Task: estimate the r²SCAN result for Ti2Cu3Ga3 in Pmmm.
Answer: interband ε2 (0.5 eV) 70, interband ε2 (0.75 eV) 38, interband ε2 (1 eV) 26, interband ε2 (1.25 eV) 18, interband ε2 (1.5 eV) 15 and interband ε2 (2 eV) 13

Task: estimate the r²SCAN result for LaCu4 in I4/mmm.
Answer: interband ε2 (0.5 eV) 54, interband ε2 (0.75 eV) 57, interband ε2 (1 eV) 39, interband ε2 (1.25 eV) 30, interband ε2 (1.5 eV) 17 and interband ε2 (2 eV) 15

Task: estimate the r²SCAN result for La3Ir2In3 in C2/m.
Answer: interband ε2 (3 eV) 13 and interband ε2 (5 eV) 8.2

Task: estimate the r2SCAN+rVV10 result for NaTeI4 in I-4m2.
Answer: interband ε2 (3 eV) 12 and interband ε2 (5 eV) 0.21

Task: estimate the r²SCAN result for B2 LaTl.
Answer: interband ε2 (0.5 eV) 31, interband ε2 (0.75 eV) 47, interband ε2 (1 eV) 45, interband ε2 (1.25 eV) 41, interband ε2 (1.5 eV) 29 and interband ε2 (2 eV) 21

Task: estimate the r²SCAN result for LaNi2Rh3 in P6/mmm.
Answer: interband ε2 (3 eV) 13 and interband ε2 (5 eV) 6.6

Task: estimate the r²SCAN result for La2Co in R-3m.
Answer: interband ε2 (0.5 eV) 47, interband ε2 (0.75 eV) 33, interband ε2 (1 eV) 26, interband ε2 (1.25 eV) 26, interband ε2 (1.5 eV) 21 and interband ε2 (2 eV) 22

Task: estimate the r²SCAN result for zirconium disilicide (ZrSi2) in Fddd.
Answer: interband ε2 (3 eV) 19 and interband ε2 (5 eV) 14